CaPtCuGa2 in P4/nmm, tetragonal was studied in DFT-r2SCAN, where its colour CIELAB (L*) equals 84, its colour CIELAB (a*) equals 5, its colour CIELAB (b*) equals -1 and its colour CIELAB (C*) equals 5.
Within DFT-r2SCAN, HgPu2O2 in I4/mmm is found to have a colour CIELAB (L*) of 71, a colour CIELAB (a*) of 1, a colour CIELAB (b*) of 23 and a colour CIELAB (C*) of 23.